1. 2D heterostructure SrFI/GeH: HSE06 with r²SCAN's spin-orbit shift theoretical bandgap of GeH 1.95 eV, theoretical bandgap of SrFI 5.42 eV
2. Mn1 Ni1 P2 Sc1 (I-4m2, no. 119): r²SCAN enthalpy of formation -0.89 eV/atom